Calculated properties

| crystal | symmetry | functional | conventional cell volume [Å³] | number of atoms in the cell |
|---|---|---|---|---|
| alpha-Rb2Te | Pnma | DFT-PBEsol | 536.3 | 12 |